Simulation summary

compound, space group, system, method, remark, result
Bi2RuNiZr2, I-42d, holes in the valence band, r2SCAN + SOC, "The undoped crystal's own electrons and holes change the coefficient by 10 μV/K or more up to 10¹⁸ per cm³ at 600 K and up to 10¹⁹ at 900 K, and the second set's often at heavier doping and lower temperature too. Those values, of which some even have their sign reversed, hang on the gap, and on giving electrons and holes the same relaxation time. HSE06 gives these bands a gap of 0.67 eV", highest power factor over relaxation time (300 K) 18 ×10¹⁰ W/(m K² s); highest power factor over relaxation time (600 K) 44 ×10¹⁰ W/(m K² s); highest power factor over relaxation time (900 K) 62 ×10¹⁰ W/(m K² s)
Hg2OCl, C2/c, holes, HSE06 + SOC, -, highest power factor over relaxation time (300 K) 12 ×10¹⁰ W/(m K² s); highest power factor over relaxation time (600 K) 25 ×10¹⁰ W/(m K² s); highest power factor over relaxation time (900 K) 31 ×10¹⁰ W/(m K² s)
Ag2InBS4, I-4, holes, HSE06 + SOC, -, "highest power factor over relaxation time (with a coefficient of at least 100 microvolt per K, 300 K) 15 ×10¹⁰ W/(m K² s)"
stannite Ag2CdGeSe4, I-42m, electrons, HSE06 + SOC, -, highest power factor over relaxation time (300 K) 1.2 ×10¹⁰ W/(m K² s); highest power factor over relaxation time (600 K) 3.4 ×10¹⁰ W/(m K² s); highest power factor over relaxation time (900 K) 6.2 ×10¹⁰ W/(m K² s)
VLi7N4, P4_2/nmc, conduction electrons, r2SCAN + SOC, -, highest power factor over relaxation time (300 K) 6.2 ×10¹⁰ W/(m K² s); highest power factor over relaxation time (600 K) 16 ×10¹⁰ W/(m K² s); highest power factor over relaxation time (900 K) 25 ×10¹⁰ W/(m K² s)
VN, I4_1md, holes in the valence band, HSE06 + SOC, -, "highest power factor over relaxation time (with a coefficient of at least 100 microvolt per K, 300 K) 6.7 ×10¹⁰ W/(m K² s)"
MoV2O8, Cmm2, holes in the valence band, HSE06 + SOC, -, highest power factor over relaxation time (300 K) 13 ×10¹⁰ W/(m K² s); highest power factor over relaxation time (600 K) 25 ×10¹⁰ W/(m K² s); highest power factor over relaxation time (900 K) 38 ×10¹⁰ W/(m K² s)
Sn2RbCl5, I4/mcm, conduction electrons, HSE06 + SOC, -, "highest power factor over relaxation time (with a coefficient of at least 100 microvolt per K, 300 K) 7.6 ×10¹⁰ W/(m K² s)"
keatite (SiO2), -, conduction electrons, HSE06 + SOC, -, highest power factor over relaxation time (300 K) 3.0 ×10¹⁰ W/(m K² s); highest power factor over relaxation time (600 K) 8.4 ×10¹⁰ W/(m K² s); highest power factor over relaxation time (900 K) 16 ×10¹⁰ W/(m K² s)
BaGe7P12, R-3, conduction electrons, r2SCAN + SOC, "The undoped crystal's own electrons and holes change the coefficient by 10 μV/K or more up to 10¹⁸ per cm³ at 900 K, and the second set's often at heavier doping and lower temperature too. Those values hang on the gap, and on giving electrons and holes the same relaxation time. r2SCAN usually makes a gap too narrow. HSE06 gives these bands a gap of 1.62 eV", highest power factor over relaxation time (300 K) 28 ×10¹⁰ W/(m K² s); highest power factor over relaxation time (600 K) 37 ×10¹⁰ W/(m K² s); highest power factor over relaxation time (900 K) 42 ×10¹⁰ W/(m K² s)
In3SbS6, P21/m, holes, HSE06 + SOC, -, highest power factor over relaxation time (300 K) 8.6 ×10¹⁰ W/(m K² s); highest power factor over relaxation time (600 K) 16 ×10¹⁰ W/(m K² s); highest power factor over relaxation time (900 K) 21 ×10¹⁰ W/(m K² s)
YSeS, Immm, holes in the valence band, r2SCAN + SOC, "The undoped crystal's own electrons and holes change the coefficient by 10 μV/K or more up to 10¹⁸ per cm³ at 600 K and up to 10²⁰ at 900 K, and the second set's often at heavier doping and lower temperature too. Those values, of which some even have their sign reversed, hang on the gap, and on giving electrons and holes the same relaxation time. r2SCAN usually makes a gap too narrow. HSE06 gives these bands a gap of 1.24 eV", highest power factor over relaxation time (300 K) 12 ×10¹⁰ W/(m K² s); highest power factor over relaxation time (600 K) 29 ×10¹⁰ W/(m K² s); highest power factor over relaxation time (900 K) 42 ×10¹⁰ W/(m K² s)
PtCs3H5, P4/mbm, conduction electrons, HSE06 + SOC, -, highest power factor over relaxation time (300 K) 8.7 ×10¹⁰ W/(m K² s); highest power factor over relaxation time (600 K) 22 ×10¹⁰ W/(m K² s); highest power factor over relaxation time (900 K) 34 ×10¹⁰ W/(m K² s)
CaGeP2O8, C2/c, holes in the valence band, r2SCAN + SOC, -, "highest power factor over relaxation time (with a coefficient of at least 100 microvolt per K, 300 K) 9.1 ×10¹⁰ W/(m K² s)"
AgCu2AsS4, I-42m, holes, r2SCAN + SOC, "The undoped crystal's own electrons and holes change the coefficient by 10 μV/K or more up to 10¹⁹ per cm³ at 600 K and up to 10²⁰ at 900 K, and the second set's often at heavier doping and lower temperature too. Those values hang on the gap, and on giving electrons and holes the same relaxation time. r2SCAN usually makes a gap too narrow. HSE06 gives these bands a gap of 1.21 eV", highest power factor over relaxation time (300 K) 16 ×10¹⁰ W/(m K² s); highest power factor over relaxation time (600 K) 48 ×10¹⁰ W/(m K² s); highest power factor over relaxation time (900 K) 69 ×10¹⁰ W/(m K² s)
orthorhombic GeS2, Fdd2, conduction electrons, r2SCAN + SOC, -, highest power factor over relaxation time (300 K) 9.7 ×10¹⁰ W/(m K² s); highest power factor over relaxation time (600 K) 20 ×10¹⁰ W/(m K² s); highest power factor over relaxation time (900 K) 30 ×10¹⁰ W/(m K² s)
PrBi2O4I, P4/mmm, electrons, r2SCAN + SOC, -, highest power factor over relaxation time (300 K) 2.4 ×10¹⁰ W/(m K² s); highest power factor over relaxation time (600 K) 6.2 ×10¹⁰ W/(m K² s); highest power factor over relaxation time (900 K) 9.9 ×10¹⁰ W/(m K² s)
InMg2CuSe4, Cm, conduction electrons, HSE06 + SOC, -, highest power factor over relaxation time (300 K) 1.6 ×10¹⁰ W/(m K² s); highest power factor over relaxation time (600 K) 4.3 ×10¹⁰ W/(m K² s); highest power factor over relaxation time (900 K) 8.0 ×10¹⁰ W/(m K² s)
AgCuB2F8, P-3m1, conduction electrons, r2SCAN + SOC, "The undoped crystal's own electrons and holes change the coefficient by 10 μV/K or more up to 10¹⁸ per cm³ at 900 K, and the second set's often at heavier doping and lower temperature too. Those values hang on the gap, and on giving electrons and holes the same relaxation time. r2SCAN usually makes a gap too narrow. HSE06 gives these bands a gap of 3.28 eV", highest power factor over relaxation time (300 K) 3.4 ×10¹⁰ W/(m K² s); highest power factor over relaxation time (600 K) 9.5 ×10¹⁰ W/(m K² s); highest power factor over relaxation time (900 K) 17 ×10¹⁰ W/(m K² s)
CaAs, P-62m, electrons, HSE06 + SOC, -, "highest power factor over relaxation time (with a coefficient of at least 100 microvolt per K, 300 K) 16 ×10¹⁰ W/(m K² s); highest power factor over relaxation time (with a coefficient of at least 100 microvolt per K, 600 K) 51 ×10¹⁰ W/(m K² s)"
half-Heusler BiPtSc, -, conduction electrons, r2SCAN + SOC, "The undoped crystal's own electrons and holes change the coefficient by 10 μV/K or more up to 10¹⁹ per cm³ at 300 K, up to 10²⁰ at 600 K and up to 10²⁰ at 900 K, and the second set's often at heavier doping and lower temperature too. Those values hang on the gap, and on giving electrons and holes the same relaxation time. HSE06 gives these bands no gap", "highest power factor over relaxation time (with a coefficient of at least 100 microvolt per K, 300 K) 2.9 ×10¹⁰ W/(m K² s); highest power factor over relaxation time (with a coefficient of at least 100 microvolt per K, 600 K) 14 ×10¹⁰ W/(m K² s)"
Ca4GeS5, I4, holes in the valence band, HSE06 + SOC, -, highest power factor over relaxation time (300 K) 21 ×10¹⁰ W/(m K² s); highest power factor over relaxation time (600 K) 31 ×10¹⁰ W/(m K² s); highest power factor over relaxation time (900 K) 34 ×10¹⁰ W/(m K² s)
Ti2Ga2O7, P2_1/c, holes in the valence band, HSE06 + SOC, -, highest power factor over relaxation time (300 K) 8.7 ×10¹⁰ W/(m K² s); highest power factor over relaxation time (600 K) 22 ×10¹⁰ W/(m K² s); highest power factor over relaxation time (900 K) 30 ×10¹⁰ W/(m K² s)
As2TeSe2, R-3m, electrons, HSE06 + SOC, -, highest power factor over relaxation time (300 K) 15 ×10¹⁰ W/(m K² s); highest power factor over relaxation time (600 K) 44 ×10¹⁰ W/(m K² s); highest power factor over relaxation time (900 K) 84 ×10¹⁰ W/(m K² s)